Simulation summary

| formula | space group | method | remark | result | observed |
|---|---|---|---|---|---|
| amorphous In60Mg29Ga11 oxide | - | r²SCAN+rVV10 | a learned potential made the glass | density 5.882 g/cm³; Young's modulus 116.256 GPa; mean coordination of the cations 5.241; mean bond length 2.100 Å; formation energy -2.076 eV/atom | - |
| CuAl2-type dimolybdenum boride | - | r²SCAN | - | density 9.24 g/cm³; energy above competing phases 21 meV/atom; cohesive energy 6.13 eV/atom; states at Fermi level 0.66 per eV per atom | density = 9.26 g/cm³ (tetragonal) |
| BaZnBiSb | I4/mmm, tetragonal | r²SCAN+rVV10 | - | density 7.20 g/cm³; energy above competing phases 1 meV/atom; cohesive energy 3.03 eV/atom; states at Fermi level 0.14 per eV per atom | - |
| NaBa$_{2}$CaHf$_{3}$TaO$_{12}$ | P1, triclinic | r²SCAN | - | density 7.60 g/cm³; energy above competing phases 36 meV/atom; cohesive energy 6.85 eV/atom | - |
| Mg$_{10}$Sb$_{2}$Te$_{7}$ | R-3m, rhombohedral | r²SCAN+rVV10 | - | density 4.62 g/cm³; energy above competing phases 45 meV/atom; cohesive energy 3.02 eV/atom | - |
| Rb$_{2}$HfTe$_{3}$O$_{12}$ | R-3m, rhombohedral | r²SCAN | - | density 5.64 g/cm³; energy above competing phases -96 meV/atom; cohesive energy 4.49 eV/atom | - |
| NiCrF6 | R-3 | r²SCAN+rVV10 | - | density 4.23 g/cm³; energy above competing phases -44 meV/atom; cohesive energy 4.35 eV/atom | - |
| diopside (calcium magnesium metasilicate) | - | r²SCAN+rVV10 | - | density 3.31 g/cm³; energy above competing phases -19 meV/atom; cohesive energy 6.32 eV/atom | density = 3.3 g/cm³ (diopside, approximate value) |
| a-Hf-La-O (cation ratio Hf:La = 63:37) | - | r²SCAN+rVV10 | a learned potential made the glass | density 8.139 g/cm³; Young's modulus 114.458 GPa; mean coordination of the cations 6.488; mean bond length 2.256 Å; formation energy -3.764 eV/atom | - |
| LaScO3 | Imma | HSE06 | - | density 5.814 g/cm³; mean distance to the nearest neighbour 2.141 Å; lattice constant a 5.702 Å; lattice constant b 8.126 Å; lattice constant c 5.717 Å; mean distance from the La site to its 5 nearest neighbours 2.451 Å | LaScO3 (perovskite, Pnma): density = 5.786 g/cm³ (from unit-cell volume) |
| Mn$_{3}$WO$_{6}$ | R-3, rhombohedral | r²SCAN | - | density 6.31 g/cm³; energy above competing phases 29 meV/atom; cohesive energy 5.59 eV/atom | - |
| potassium cyanate | R3m, rhombohedral | r²SCAN | - | density 1.70 g/cm³; energy above competing phases 64 meV/atom; cohesive energy 5.10 eV/atom | - |
| YRuSi | P4/nmm, tetragonal | r²SCAN | - | density 6.293 g/cm³; mean distance to the nearest neighbour 2.603 Å; lattice constant a 4.206 Å; lattice constant c 6.505 Å; mean distance from the Ru site to its 4 nearest neighbours 2.428 Å | - |
| barium magnesium niobate | P6$_{3}$/mmc, hexagonal | r²SCAN | - | density 5.95 g/cm³; energy above competing phases 24 meV/atom; cohesive energy 6.26 eV/atom | Ba3MgNb2O9 (hexagonal perovskite, P-3m1): density = 6.211 g/cm³ (ceramic, X-ray density) |
| Sc2Ge | I4/mmm | r²SCAN | - | density 3.94 g/cm³; energy above competing phases 265 meV/atom; cohesive energy 4.53 eV/atom; states at Fermi level 0.74 per eV per atom | - |
| Sc$_{6}$N$_{5}$ | C2/m, monoclinic | r²SCAN | - | density 4.09 g/cm³; energy above competing phases -18 meV/atom; cohesive energy 6.38 eV/atom; states at Fermi level 0.20 per eV per atom | - |